Calculations on ordered CaSe$_{0.25}$S$_{0.75}$ [P2/c, No. 13] with HSE06 yield a calculated band gap of 3.2 eV.

With r2SCANh, we obtain for Cd$_{12}$Zn$_{4}$TeS$_{15}$ [R3m, No. 160] a calculated band gap of 2.1 eV.